Formula  Symmetry  Case  Theory  Remark  Result  experiment
C17H11Cl2CuN3  P-1  -  r2SCAN+rVV10  -  magnetic moment 0.00 μ_B/atom  -
As2SeS2  P21/c  -  r2SCAN+rVV10  -  distance to the convex hull 20 meV per atom; cohesive energy of the solid 3.15 eV/atom; ρ 4.04 g/cm^3  -
Bi10Au4Pd  R-3m  -  r2SCAN+rVV10  -  Fermi-level density of states g(EF) in the presence of SOC 0.29 per eV per atom  -
Gd5Si3  P63/mcm  -  DFT-PBEsol  -  heat of formation -0.70 eV/atom  -
TiFe2Ag2Se6  P-31m  -  DFT-PBEsol  -  heat of formation -0.36 eV/atom  -
Ca6N3HBr2  P-3m1  -  DFT (r2SCAN)  -  calculated Eg^dir 2.67 eV  -
CuEuOTe  P4/nmm  -  DFT (r2SCAN)  -  dNN(Eu–O) 2.31 Å; dNN(Cu–Te) 2.62 Å  -
SnCdCu2Te4  I-42m  -  DFT (r2SCAN)  -  lowest zone-center optical phonon frequency (negative if imaginary) 44.07 cm-1  -
SnZnPt  F-43m  -  DFT (r2SCAN)  -  5p-projected electron count per Sn site in the occupied bands 3.0; barycentre of the filled part of the Sn 5p band referenced to the Fermi energy -3.56 eV  -
PtNiH6  R-3  -  DFT-PBEsol  -  lowest zone-center optical phonon frequency (negative if imaginary) 114.8 cm-1  -
Sn2Ni6P  P-62m  -  DFT (r2SCAN)  -  calculated band gap with SOC 0.00 eV  -
Mo4SrBa3O16  P1  -  DFT (r2SCAN)  -  mh* (15° from a) 3.9 m_e; m*h (12° off [11−1]) 5.2 m_e; m*h (26° off [1−1−1]) 13 m_e  -
V3Ru2Fe2  -  (0001) film, about 12 Å thick (on the ordered crystal's own axes), with Ni for the outermost Fe  DFT-PBEsol  -  E_vac − EF 4.44 eV  -
Ni3Mg2Si5  Cmc21  -  DFT (r2SCAN)  -  ε″ (interband, 0.5 eV) 63; ε″ (interband, 0.75 eV) 49; ε″ (interband, 1 eV) 34; ε″ (interband, 1.25 eV) 30; ε″ (interband, 1.5 eV) 26; ε″ (interband, 2 eV) 20  -
SrGe3Si4  R-3m  -  DFT (r2SCAN)  -  heat of formation -0.18 eV/atom  -
Sn4Li5Na  R3m  -  HSE06 + spin-orbit coupling  -  undoped thermopower at 300 K with ∇T along a -10 uV/K; undoped thermopower at 600 K with ∇T along a -21 uV/K; undoped thermopower at 900 K with ∇T along a -29 uV/K  -
Pd4MgSb2  P4/mmm  -  DFT (r2SCAN)  -  average imaginary part of the interband relative permittivity (800–2500 nm) 13  -
GeTe  Pnma  -  r2SCAN+rVV10  -  distance to the convex hull 57 meV per atom; cohesive energy of the solid 3.29 eV/atom; ρ 5.87 g/cm^3; heat of formation with spin-orbit effects included -0.005 eV/atom  GeTe (R3m): cohesive energy 589 kJ/mol (heats of formation), formation enthalpy -7.8 kcal/mol (298 K); GeTe (rhombohedral, low-temperature, R3m): density 6.2 g/cm³ (experimental density)
In5AgBa6  Cmmm  -  DFT (r2SCAN)  -  mean Ba Bader volume 31.3 Å³; mean Ag Bader volume 40.4 Å³; mean In Bader volume 45.6 Å³  -
BiScS3  R3c  +1.6% uniaxial strain along [1-100], other dimensions held  hybrid DFT (HSE06)  -  lowest zone-center optical phonon frequency (negative if imaginary) 41.55 cm-1  -
Mo3WTe8  Imm2  -  rVV10  -  hole effective mass mh* harmonically averaged over directions 1.446 m_e; Hill shear modulus 27.06 GPa; E_Hill 66.29 GPa; Poisson's ratio from the Hill-averaged bulk and shear moduli 0.225  -
CsLiSnO3  P21/m  -  r2SCAN shifted to the HSE06 gap  -  refractive index at 589 nm for light polarized at 24° to a 1.80; principal index of refraction at λ = 589 nm with vibration direction 48° from c 1.84; index of refraction along b at a wavelength of 589 nm 1.87  -
Ga2MgTe4  Ama2  -  DFT (r2SCAN)  -  calculated band gap Eg 0.56 eV  -
C9H14Cl2OTi  P21  -  r2SCAN+rVV10  -  average net Bader charge per Ti atom 1.94 e; average net Bader charge per H atom 0.06 e; average net Bader charge per C atom -0.04 e; average net Bader charge per O atom -1.14 e; average net Bader charge per Cl atom -0.63 e  -
OsRhYb2O6  C2/m  -  hybrid DFT (HSE06)  -  calculated Eg^dir 0.47 eV  -
Ba2AuScO6  Fm-3m  -  DFT (r2SCAN)  -  average Ba vibrational frequency ωav 112 cm-1; average Au vibrational frequency ωav 207 cm-1; average Sc vibrational frequency ωav 264 cm-1; average O vibrational frequency ωav 385 cm-1  -
Ca2CuO3  Immm  -  PBEsol, Reuss's bound, as under hydrostatic pressure  -  compression modulus 117 GPa  -
CuPd2Ge  Cmcm  -  DFT (r2SCAN)  metallic, and in good metals electrons carry most of the heat  Pugh's ductility index (B/G) 4.80; vl 4.47 km/s; transverse sound velocity 1.81 km/s; average sound speed v_avg 2.04 km/s; characteristic Debye temperature Θ 252 K; κ_min 0.77 W m-1 K-1  -
CaBa4B3N6  Im-3m  -  DFT (r2SCAN)  -  mean Ba Bader volume 25.3 Å³; mean Ca Bader volume 12.4 Å³; mean B Bader volume 4.1 Å³; mean N Bader volume 20.1 Å³  -
Sn2AuCuSe4  Fmm2  -  r2SCAN+rVV10  -  unscreened Drude ħω_p 2.73 eV; minimum unscreened plasma energy over polarizations 1.91 eV; lowest plasmon energy 15.92 eV; solar energy absorption of an opaque layer 57 %; light transmittance τv of a 10 nm layer 42 %; hyperbolic bandwidth 0.70 eV  -
CsNiCrF6  Imma  -  r2SCAN+U  -  calculated band gap Eg 3.58 eV  -
Zr7I6Br8  R3  temperature: 900, bands: hse06, doping: 19  Boltzmann transport at a constant relaxation time (r2SCAN's bands fitted to HSE06's, with spin-orbit coupling)  -  Seebeck coefficient at 900 K and a hole concentration of 10¹⁹ cm⁻³ in the constant relaxation time approximation 443 uV/K; conductivity mass of holes (p = 10¹⁹ cm⁻³, T = 900 K) 0.70 m_e; hole Fermi-surface complexity factor (carrier density 10¹⁹ cm⁻³, T = 900 K) 1.9; maximum p-type power factor at 900 K (τ = 10 fs) 29.2 μW/(cm K²); maximum p-type power factor along the best axis at 900 K (τ = 10 fs) 42.8 μW/(cm K²); best-to-worst-axis S²σ ratio at 900 K, at the hole concentration that maximizes the best-axis S²σ 16.4  -